{"compound": "SrPdAg4", "space_group": "P-6m2", "method": "DFT (PBEsol)", "energy of formation [eV per atom]": -0.26}
{"compound": "tetragonal YMgPt₂", "space_group": "No. 123", "method": "r2SCAN meta-GGA", "energy of formation [eV per atom]": -1.03}
{"compound": "tetragonal La₄AsSe₇", "space_group": "No. 115", "method": "SG4", "energy of formation [eV per atom]": -1.71}
{"compound": "monoclinic AgAu₆Al₂", "space_group": "No. 12", "method": "r2SCAN meta-GGA", "energy of formation [eV per atom]": -0.15}
{"compound": "hexagonal Ti₁₀Ge₃As₃", "space_group": "No. 189", "method": "r2SCAN meta-GGA", "energy of formation [eV per atom]": -0.86}
{"compound": "half-Heusler TiNiSb", "method": "r2SCAN meta-GGA", "energy of formation [eV per atom]": -0.56}
{"compound": "orthorhombic Pb₂BeZnSe₄", "space_group": "No. 47", "method": "DFT (PBEsol)", "energy of formation [eV per atom]": -0.20}
{"compound": "ScInO3", "space_group": "Pmn21", "method": "vdW-DF2", "energy of formation [eV per atom]": -2.62}
{"compound": "Cu₀.₉Ag₀.₁InTe₂", "space_group": "No. 122", "system": "random substitutional alloy", "method": "r²SCAN+rVV10", "energy of formation [eV per atom]": -0.33}
{"compound": "monoclinic PdSe₂ (palladium diselenide)", "space_group": "No. 12", "method": "r2SCAN meta-GGA", "energy of formation [eV per atom]": -0.28}
{"compound": "monoclinic BaAg₂HfSe₂S₂", "space_group": "No. 5", "method": "PET-OMat-S+D3(BJ) (machine-learned potential)", "energy of formation [eV per atom]": -1.09}
{"compound": "orthorhombic AgCNS", "space_group": "No. 58", "method": "DFT (PBEsol)", "energy of formation [eV per atom]": 0.25, "experimental value": "AgCNS (C2/c): formation enthalpy 87.86 kJ/mol"}
{"compound": "monoclinic Cs₂S₂O₈ (cesium peroxodisulfate)", "space_group": "No. 14", "method": "r2SCAN meta-GGA", "energy of formation [eV per atom]": -1.59}
{"compound": "monoclinic BaSnO₃ (barium tin oxide)", "space_group": "No. 14", "method": "r2SCAN meta-GGA", "energy of formation [eV per atom]": -2.35}
{"compound": "Mo2RuAl3", "space_group": "P63/mmc", "method": "DFT (PBEsol)", "energy of formation [eV per atom]": -0.28}
{"compound": "BaNiF6", "space_group": "R-3m", "method": "r²SCAN+U", "energy of formation [eV per atom]": -2.69}
{"compound": "hexagonal Y₃Rh₂AuIn₃", "space_group": "No. 189", "method": "r²SCAN+SOC", "remark": "doubtful: it includes the strain energy of another functional's geometry", "energy of formation [eV per atom]": -0.84}
{"compound": "rhombohedral SrGeS₂", "space_group": "No. 166", "method": "PET-OMat-S (machine-learned potential)", "energy of formation [eV per atom]": -1.11}
{"compound": "tetragonal PbBi₇O₈Cl₈", "space_group": "No. 107", "method": "HSE06+D3", "energy of formation [eV per atom]": -1.29}
{"compound": "SrCuZn2Ga", "space_group": "Imm2", "method": "HSE06 hybrid DFT", "energy of formation [eV per atom]": -0.23}
{"compound": "tetragonal LaPdAuSn₂", "space_group": "No. 129", "method": "vdW-DF-C09", "energy of formation [eV per atom]": -0.72}
{"compound": "Ca2LaSe3", "space_group": "Immm", "method": "HSE06 hybrid DFT", "energy of formation [eV per atom]": -2.15}
{"compound": "RuIrO3", "space_group": "P21/m", "method": "r2SCAN meta-GGA", "energy of formation [eV per atom]": -0.66}
{"compound": "monoclinic Rb₂PdCdHgCl₈", "space_group": "No. 8", "method": "r2SCAN meta-GGA", "energy of formation [eV per atom]": -1.37}
{"compound": "trigonal ZnAl₂SnO₆", "space_group": "No. 164", "method": "DFT-LDA", "remark": "doubtful: it includes the strain energy of another functional's geometry", "energy of formation [eV per atom]": -2.41}
{"compound": "rhombohedral In₄BiSb₃O₈", "space_group": "No. 166", "method": "DFT (PBEsol)", "energy of formation [eV per atom]": -1.24}
{"compound": "orthorhombic CaMgS₂", "space_group": "No. 63", "method": "r2SCAN meta-GGA", "energy of formation [eV per atom]": -1.97}
{"compound": "diopside (CaMgSi2O6)", "space_group": "C2/c", "method": "r2SCAN meta-GGA", "energy of formation [eV per atom]": -3.19, "experimental value": "formation enthalpy -3200.6 kJ/mol (diopside, 298 K)"}
{"compound": "orthorhombic BaMg₂CrN₄", "space_group": "No. 31", "method": "r2SCAN meta-GGA", "energy of formation [eV per atom]": -0.86}
{"compound": "cubic Mo₆AlSi", "space_group": "No. 200", "method": "r2SCAN meta-GGA", "energy of formation [eV per atom]": -0.30}
{"compound": "wolframite indium niobate", "method": "PBE+D3", "energy of formation [eV per atom]": -2.26}
{"compound": "monoclinic Sr₅Se₃STe", "space_group": "No. 8", "method": "BEEF-vdW", "energy of formation [eV per atom]": -2.08}